Computed values

NpBPO [Pmc21, No. 26], Mössbauer hyperfine parameters of 237Np by r²SCAN => δIS (Np, rel. to NpAl2) 17 mm/s